First-principles data

Task: estimate the r²SCAN+U result for KVTcO5 (P21/m).
Answer: largest atomic moment 1.21 μB, magnetisation 0.00 T and lead of parallel spins over the best other order -316 meV per magnetic atom

Task: estimate the r²SCAN result for TiAg3 (P4/mmm).
Answer: resistivity times mean free path, ρλ (in the basal plane) 8.240 10⁻¹⁶ Ω m² and resistivity times mean free path, ρλ (along c) 12.96 10⁻¹⁶ Ω m²